DFT results

formula, space group, functional, result
Pt₂SSe₂Te, "Cm, monoclinic", PET-MAD-S 1.6 (machine-learned potential), unit cell volume 271.7 Å³; number of formula units Z 2
Co3Ni3Sn4Te3S, Cm, DFT-LDA, unit cell volume 509.4 Å³; number of formula units Z 2
Co₆Mn₃SbZn₂, "P-3m1, trigonal", DFT (PBE), unit cell volume 146.3 Å³; number of formula units Z 1; volume per atom 12.19 Å³
Sb₂V, "I4/mcm, tetragonal", r2SCAN+D4, unit cell volume 252.4 Å³; number of atoms in the cell 12
CuLiS₈Zr₄, "F-43m, cubic", DFT (PBEsol), unit cell volume (Z = 4) 1115 Å³; volume per atom 19.91 Å³
CrCs₂Se₂, "Ibam, orthorhombic", DFT (PBE), unit cell volume (20 atoms) 742.4 Å³; volume per atom 37.12 Å³
Cr₆TiW₅, "Immm, orthorhombic", r2SCAN meta-GGA, unit cell volume (24 atoms) 327.8 Å³
S₄SnTi, "I-4m2, tetragonal", DFT (PBE), unit cell volume 293.9 Å³; number of atoms in the cell 12
Mg4ZnCd3Te8, R3m, PET-OMat-S (machine-learned potential), unit cell volume (hexagonal axes) 1658 Å³; number of formula units Z 3
Ag2Al2Se3S, C2, MACE-MPA-0 (machine-learned potential), unit cell volume 391.8 Å³; number of formula units Z 2
AlBN2, P3m1, PET-MAD-S 1.6 (machine-learned potential), unit cell volume 65.24 Å³; number of atoms in the cell 8; volume per atom 8.155 Å³
Li₂Nb₂O₇Pb, "I4/mmm, tetragonal", MACE-MPA-0 (machine-learned potential), unit cell volume (24 atoms) 298.9 Å³
BY₇, "Amm2, orthorhombic", r2SCAN meta-GGA, unit cell volume 4765 Å³; number of atoms in the cell 160
Ge₂N₆TiZn₃, "Pna2₁, orthorhombic", HSE06 hybrid DFT, unit cell volume 556.3 Å³; number of formula units Z 4; volume per atom 11.59 Å³
luzonite-type Ga₃InN₄, -, r2SCAN meta-GGA, unit cell volume 98.80 Å³; number of formula units Z 1
ErCoSi2, Cmcm, rVV10+U, unit cell volume (Z = 4) 258.0 Å³
ScInGaAlS6, Cm, DFT (PBEsol), unit cell volume 425.2 Å³; number of atoms in the cell 20; volume per atom 21.26 Å³
AuFe₃N, "Pm-3m, cubic", DFT (PBE), unit cell volume (5 atoms) 58.35 Å³
Be₂HgTe₄Zn, "Pmm2, orthorhombic", B1WC, unit cell volume (8 atoms) 209.0 Å³
AlB3N2As2, Pmm2, DFT-LDA, unit cell volume (Z = 1) 103.9 Å³
Rh₃Si₂Y, "Cccm, orthorhombic", r2SCAN+rVV10, unit cell volume 374.6 Å³; number of formula units Z 4
GeSiO4, C2221, DFT (PBE), unit cell volume 365.2 Å³; number of formula units Z 4
Co2GeS2Se, P21, DFT (PBEsol), unit cell volume (Z = 2) 168.4 Å³
C15 HfZn2, Fd-3m, DFT (PBEsol), unit cell volume 378.2 Å³; number of atoms in the cell 24